Calculated properties

RaPu(PO4)2 in C2/c; r²SCAN; energy above hull: 0.0 meV/atom; cohesive energy: 5.88 eV/atom; density: 6.81 g/cm³; formation energy with spin-orbit coupling: -3.039 eV/atom
Ca2La3Sb3O14 in R-3m; r²SCAN; quadrupole coupling size (Sb): 196 MHz; highest NQR line (Sb): 58.7 MHz
In3GaN2As2 in Cm; SevenNet-l3i5 (machine-learned potential); elastic Debye temperature: 242.7 K
monoclinic Sm2MoO6, 300 K; r²SCAN; lattice thermal conductivity: 2.8 W/(m K); isotopically pure lattice thermal conductivity: 2.8 W/(m K); lattice thermal conductivity in 100 nm grains: 2.2 W/(m K); lattice thermal diffusivity: 1.2 mm²/s; isochoric heat capacity: 2.37 MJ/(m³ K); heat capacity weighted anharmonic linewidth percent of frequency: 2.4
V2Cr2C3 in C2/m; r²SCAN; vibrational free energy (50 K): 79 meV/atom; vibrational free energy (100 K): 78 meV/atom; vibrational free energy (200 K): 72 meV/atom; vibrational free energy (298 K): 60 meV/atom; vibrational free energy (600 K): -11 meV/atom; vibrational free energy (1000 K): -158 meV/atom
Zr5Te4 in I4/m, In_Zr (12-fold site), 1 in every 15 substituted; optPBE-vdW; density of states within about 0.4 eV of the Fermi level: 0.597 states/eV per atom
NaAsTeO5 in P-1; r²SCAN; mean Bader charge (Na): 0.90 e; mean Bader charge (As): 2.80 e; mean Bader charge (Te): 2.48 e; mean Bader charge (O): -1.24 e
Rb3Ce3ZrSe8 in R-3m; r2SCAN+rVV10; other spins edge below the valence band top: 1.46 eV; other spins edge above the conduction band bottom: 0.08 eV
TiCuGaAl in Pmmm; GGA-PBEsol; energy of formation: -0.42 eV per atom
WRu2P in P4/mmm; r²SCAN; resistivity times mean free path along worst axis: 10.6 ×10⁻¹⁶ Ω m²
Li4MgZn3As4 in P-43m; PET-MAD-S 1.6 (machine-learned potential); volume: 17.7 Å³ per atom
FeNiRhZn in F-43m; r²SCAN; magnetisation: 1.07 T; spin polarisation at Fermi level: -55 %